Simulation summary

Cr2GaNaO4 in P3m1 by r2SCAN+U (remark: the magnetic order is undecided) => abs((N_↑ − N_↓)/(N_↑ + N_↓)) at E_F 19 %, energy by which FM order is favored over the best competing order -24 meV per magnetic atom